Simulation summary

orthorhombic calcium yttrium hydride (CaY2H6) [Immm] by r2SCAN -> net magnetic moment μ 0.0 μB/atom
monoclinic Gd2Sc2BI5 [C2/m] by r2SCAN+rVV10 -> net magnetic moment μ 0.0 μB/atom
monoclinic strontium vanadium molybdenum oxide (Sr4VMoO8) [C2/m] by r2SCAN+U -> net magnetic moment μ 0.0 μB/atom
orthorhombic calcium zinc oxide (CaZn4O5) [Cmc2_1] by r2SCAN+rVV10 -> net magnetic moment μ 0.0 μB/atom
Ca2Cu5Co4AuGe4O24 [P2/m] by r2SCAN -> net magnetic moment μ 0.1 μB/atom
monoclinic Hf2VS4Se2 [C2/m] by rVV10 -> net magnetic moment μ 0.1 μB/atom
orthorhombic titanium tantalum oxide (TiTaO4) [Cmmm] by r2SCAN+U -> net magnetic moment μ 0.0 μB/atom
monoclinic lithium thallium molybdenum fluoride (LiTlMoF6) [C2] by r2SCAN+U -> net magnetic moment μ 0.2 μB/atom
Hf2AlGe3 [Amm2] by r2SCAN -> net magnetic moment μ 0.0 μB/atom
cubic nickel beryllium silicide (Ni5Be4Si4) [P-43m] by r2SCAN -> net magnetic moment μ 0.0 μB/atom
tetragonal Co-Pt-Pd compound CoPtPd2 [I-4m2] by HSE12 -> net magnetic moment μ 0.8 μB/atom
tetragonal Hf-Ti-Mn compound HfTiMn2 [P4/mmm] by r2SCAN -> net magnetic moment μ 0.9 μB/atom
tetragonal Mn-Rh-Sn compound MnRh2Sn [I4/mmm] by LDA -> net magnetic moment μ 0.0 μB/atom [measured: MnRh2Sn (L21, Fm-3m): saturation moment per atom 0.775 μB (spontaneous magnetisation at 4.2 or 5 K)]
orthorhombic NaFeF3 (sodium iron trifluoride) [Cmcm], -1% uniaxial strain along [010] by LDA -> net magnetic moment μ 0.8 μB/atom
tetragonal potassium palladium hydride (K3PdH3) [P4_2/mnm] by r2SCAN -> net magnetic moment μ 0.0 μB/atom
Ba3LaTi2O9 [P-3m1] by r2SCAN -> net magnetic moment μ 0.1 μB/atom
tetragonal V-W-Mn compound V2WMn3 [P4/mmm] by r2SCAN -> net magnetic moment μ 0.3 μB/atom
CsCl-type ZrIr by r2SCAN+D4 -> net magnetic moment μ 0.0 μB/atom
cubic Fe-Co-Al compound FeCoAl2(110) [Fm-3m], 4.0 Å film by PBEsol+SOC -> net magnetic moment μ 0.7 μB/atom
orthorhombic Bi2Se3 (bismuth triselenide) [Pnma] by HSE06+D3 -> net magnetic moment μ 0.0 μB/atom
hexagonal tantalum manganese germanide (TaMnGe) [P-62m] by HSE06 (remark: doubtful: the result may owe much to the strain of another method's geometry) -> net magnetic moment μ 1.1 μB/atom
rhombohedral cesium uranium chloride (CsUCl6) [R-3m] by r2SCAN+U -> net magnetic moment μ 0.0 μB/atom
cubic sodium aluminum vanadium oxide (Na3Al2V3O12) [Ia-3d] by r2SCAN -> net magnetic moment μ 0.0 μB/atom
CeScSi [I4/mmm] by r2SCAN -> net magnetic moment μ 0.7 μB/atom
orthorhombic Fe-Mn-Al compound Fe2MnAl [Immm] by r2SCAN -> net magnetic moment μ 0.0 μB/atom [measured: Fe2MnAl (L2_1, Fm-3m): saturation moment per atom 0.395 μB]
Sc3Zn2Ga [P-3m1] by r2SCAN -> net magnetic moment μ 0.0 μB/atom
monoclinic NaMo2(PO4)3 [C2] by r2SCAN+U -> net magnetic moment μ 0.0 μB/atom
monoclinic In24MoAs7Te24 [Cm] by r2SCAN+rVV10 (remark: the magnetic order is undecided) -> net magnetic moment μ 0.0 μB/atom
cubic K2TlAsTe3 [P2_13] by r2SCAN+rVV10 -> net magnetic moment μ 0.0 μB/atom
tetragonal sodium gold oxide (Na3AuO2) [P4_2/mnm] by r2SCAN -> net magnetic moment μ 0.0 μB/atom
triclinic yttrium molybdenum oxide (YMo16O44) [P1] by r2SCAN+U -> net magnetic moment μ 0.0 μB/atom
cubic barium protactinium vanadium oxide (Ba4Pa3VO12) [Im-3m] by r2SCAN -> net magnetic moment μ 0.2 μB/atom